1. TaMoO4 [No. 109]: r²SCAN+U Curie temperature 52 K, mean-field critical temperature 89 K, Weiss temperature θW 89 K, magnon bandwidth 101 meV, spin-wave stiffness 79 meV Å², micromagnetic exchange constant 0.45 pJ/m
2. Mg3SiB4 [P-6m2], (10-12) surface: r2SCAN surface energy σ 1.5 J m-2
3. In2BP3 [I-4m2], +1.5% uniaxial strain along [001]: r2SCAN average volume per atom 20 Å3/atom
4. Rb14Ba2O9 [No. 147]: r²SCAN+rVV10 average volume per atom 26 Å3/atom